According to r2SCAN+D3(BJ), MoMgSrBaO6 [F-43m] has a unit cell volume of 506.9 Å³ and a number of atoms in the cell of 40. According to DFT-r2SCAN, Sn4Pt2Rh [R-3m] has a cell volume (hexagonal axes, Z = 3) of 438.9 Å³. At the RPBE level, rocksalt caesium fluoride [Fm-3m] shows a conventional cell volume of 253.0 Å³ and a number of formula units Z of 4. According to r2SCAN+D3(BJ), rocksalt scandium(III) nitride has a cell volume of 89.94 Å³ and a number of formula units Z of 4. At the DFT-r2SCAN level, Ti3Sr4GeO12 [P4/mmm] shows a cell volume V of 234.0 Å³ and a number of formula units Z of 1. At the DFT-PBEsol level, Pt2La2SbAs [C2/m] shows a unit cell volume of 557.2 Å³ and a number of formula units Z of 4. According to DFT-PBEsol, Ag2PbSTe2 [Cmc21] has a unit cell volume (24 atoms) of 725.3 Å³. According to DFT-r2SCAN, RhMnZr2 [Fm-3m] has a unit-cell volume (Z = 4) of 287.2 Å³. At the PBEsol+D3(BJ) level, otavite (cadmium(II) carbonate) shows a conventional cell volume (hexagonal axes) of 339.1 Å³ and a number of atoms in the cell of 30. At the MACE-MPA-0 (machine-learned potential) level, alpha-iron sesquioxide [R-3c] shows a unit cell volume (hexagonal axes) of 327.2 Å³ and a number of formula units Z of 6. At the DFT-r2SCAN level, Rb2SrNb2O7 [I4/mmm] shows a cell volume V of 361.9 Å³ and a number of formula units Z of 2. At the DFT-r2SCAN level, IrYGe2 [Immm] shows a volume of the unit cell (32 atoms) of 606.1 Å³. According to vdW-DF2, ZrClBr2 [Cmcm] has a cell volume of 505.6 Å³ and a number of formula units Z of 4. At the TPSS level, Al5NAs2Sb2 [Cm] shows a volume of the conventional unit cell (20 atoms) of 465.3 Å³. According to DFT-r2SCAN, Al2Au4MgLa [R-3m] has a unit cell volume (hexagonal axes) of 471.1 Å³ and a number of atoms in the cell of 24. According to SevenNet-l3i5 (machine-learned potential), ordered Zr3Sn0.5Si0.5 [Pm-3] has a unit cell volume (8 atoms) of 167.4 Å³ and a volume per atom of 20.93 Å³. According to DFT-r2SCAN, In2B2O4SeS [Cm] has a unit cell volume (20 atoms) of 352.0 Å³. According to HISS, tantalum(III) nitride [I4_1md] has a conventional cell volume (8 atoms) of 84.64 Å³ and a volume per atom of 10.58 Å³. According to DFT-r2SCAN, SnZn3Pt4Sr2 [P-4m2] has a volume of the unit cell (10 atoms) of 202.7 Å³ and a volume per atom of 20.27 Å³. At the B3LYP level, In2CaSe4 [P-42m] shows a conventional cell volume of 240.4 Å³ and a number of atoms in the cell of 7. At the DFT-PBEsol level, BiAg3S2Se2 [P1] shows a volume of the conventional unit cell (Z = 1) of 204.7 Å³. According to DFT-r2SCAN, Au9RhY5 [Cm] has a cell volume V of 618.0 Å³ and a number of atoms in the cell of 30. According to DFT-r2SCAN, Zn2Rb2OSe2 [C2/m] has a cell volume (14 atoms) of 336.6 Å³ and a volume per atom of 24.04 Å³. At the DFT-r2SCAN level, Be2C [Fm-3m] shows a cell volume V (Z = 4) of 81.00 Å³. At the HSEsol level, Al6ScCu7O14 [R-3] shows a cell volume (hexagonal axes) of 848.4 Å³ and a number of atoms in the cell of 84. At the MS2 level, MgZrO3 [P4mm] shows a cell volume V of 70.39 Å³, a number of formula units Z of 1 and a volume per atom of 14.08 Å³. According to r2SCAN+rVV10, CdBi2Se [R-3m] has a unit cell volume (hexagonal axes, 24 atoms) of 779.5 Å³. According to DFT-PBEsol, FeCo2B [Pna21] has a volume of the unit cell of 146.2 Å³, a number of formula units Z of 4 and a volume per atom of 9.140 Å³. According to DFT-PBE, Zn2CaN2 [P-3m1] has a conventional cell volume (5 atoms) of 62.96 Å³. At the DFT-PBEsol level, indium zinc sulfide [P-42m] shows a conventional cell volume of 163.6 Å³ and a number of atoms in the cell of 7. According to BLYP+D3(BJ), KLi2LaI6 [R3] has a volume of the conventional unit cell (hexagonal axes) of 1075 Å³ and a number of formula units Z of 3. At the DFT-PBEsol level, Al4Rh3 [Cm] shows a conventional cell volume of 206.1 Å³, a number of atoms in the cell of 14 and a volume per atom of 14.72 Å³.